Calculated properties

L12 PtNi3 (space group Pm-3m)
functional: DFT (PBE)
cell volume V (4 atoms): 48.86 Å³